DFT results

triclinic AgCuI2Br6 in P-1 by r2SCAN+rVV10 => calculated band gap energy E_g of the free-standing monolayer 0.21 eV, calculated smallest monolayer direct gap within a single spin channel 0.25 eV, calculated monolayer bandgap with SOC 0.18 eV
LaB in Cmcm by r2SCAN+rVV10 => calculated band gap energy E_g of the free-standing monolayer 0.00 eV